Calculated properties

We ran GGA-PBEsol on B3 F11 Na2 (P1) and found that its magnetic moment is 0.00 μB per formula unit.